DFT results

| formula | symmetry | case | functional | result |
|---|---|---|---|---|
| trigonal MnHfAs2 | P-3m1, no. 164 | - | DFT-r2SCAN | electric field gradient V_zz at Hf -6.11 ×10²¹ V/m²; EFG asymmetry parameter η at the Hf site 0.00; absolute value of eQV_zz/h at the hafnium nucleus 498 MHz; highest NQR transition frequency for Hf 107 MHz; electric field gradient V_zz at Mn -1.55 ×10²¹ V/m²; EFG asymmetry parameter η at the Mn site 0.00 |
| cubic MgO | Fm-3m, no. 225 | Li_Mg-V_O | DFT-HSE06 | (+/0) CTL above the VBM 3.24 eV; (+/0) CTL below the CBM 3.30 eV; (0/-) CTL above the VBM 4.45 eV; (0/-) CTL below the CBM 2.09 eV |